First-principles data

## Ba2Ga2O5 (Pbca)
DFT-r2SCAN results
lattice thermal conductivity along the b axis at 300 K (BTE, r2SCAN): 1.27 W m-1 K-1
lattice thermal conductivity along [001] at 300 K obtained by solving the BTE with r2SCAN force constants: 1.71 W m-1 K-1
phonon MFP at 50% of cumulative κL at 300 K from the Boltzmann transport equation with r2SCAN: 26.0 nm
isotopically pure average lattice thermal conductivity at 300 K (r2SCAN, BTE): 1.71 W m-1 K-1
4ph scattering rate Γ_4ph normalised by the total rate for heat-carrying modes at 300 K (BTE with r2SCAN force constants): 10.9 %